Computed values

C2GaW3 in No. 194 / DFT-PBEsol / cell volume 146.7 Å³ / number of atoms in the cell 12
Na2Se3U in No. 12 / r²SCAN+rVV10 / cell volume 616.6 Å³ / number of atoms in the cell 24 / volume per atom 25.69 Å³
B4BaC4Sr in No. 83 / DFT-r2SCAN / cell volume 126.6 Å³ / number of formula units Z 1
Al3CuTi2 in No. 194 / SevenNet-0 (machine-learned potential) / cell volume 184.4 Å³ / number of formula units Z 2
MoN3Y in No. 40 / DFT-r2SCAN / cell volume 292.2 Å³ / number of atoms in the cell 20 / volume per atom 14.61 Å³
CdS6Zn5 in No. 157 / Stillinger-Weber (force field) / cell volume (Z = 1) 246.8 Å³
ClH2S2Y in No. 11 / r²SCAN+rVV10 / cell volume (Z = 2) 219.7 Å³
BaCaSi2N4 in P21 / DFT-r2SCAN / cell volume 226.7 Å³ / number of formula units Z 2
CdI2-type magnesium diiodide / r²SCAN-L / cell volume 106.9 Å³ / number of formula units Z 1
InNi2SbZr2 in No. 122 / PET-OMat-S (machine-learned potential) / cell volume 462.2 Å³ / number of atoms in the cell 24 / volume per atom 19.26 Å³
ScMn2CP in Cmcm / DFT-r2SCAN / cell volume 252.8 Å³ / number of atoms in the cell 20
HgSTeZn in No. 115 / DFT-PBE / cell volume (8 atoms) 223.5 Å³